Boltzmann transport in two models of scattering (r²SCAN's bands fitted to HSE06's, with spin-orbit coupling) run on SnGeTeSe [P21/m], temperature: 900, bands: hse06, doping: 19 finished: two-signed thermoelectric power at T = 900 K = 282 μV/K